First-principles data

Crystal; Space group; Case; Method; Result
Na₃MnTi₂Te₆; C2/m; -; r2SCAN+rVV10 shifted to the HSE06 gap; "refractive index in the long-wavelength limit 3.58; electronic contribution to the dielectric constant 12.8; real refractive index (589 nm) 3.09; optical birefringence (λ → ∞) 0.975; birefringence at 589 nm 0.120; direct absorption onset at α = 1 μm⁻¹ 0.69 eV"
CaInAs; P4/nmm; -; r2SCAN+rVV10; "nearest-neighbour bond length d(In–As) 2.54 Å; nearest-neighbour bond length d(Ca–As) 2.96 Å"
C₁₀H₆Se₂; P1̄; +1% biaxial strain in the (001) plane; HSEsol; calculated lowest direct bandgap 3.193 eV
Ba3Sb2O; Pbam; -; r2SCAN+rVV10; "electron density-of-states effective mass 1.9 mₑ; 300 K effective density of conduction-band states NC 6.8e+19 cm⁻³; energy distance from the lowest conduction band to the next 0.00 eV; mh 0.87 mₑ; hole density-of-states effective mass 1.3 mₑ; valence-band effective DOS at room temperature 3.9e+19 cm⁻³"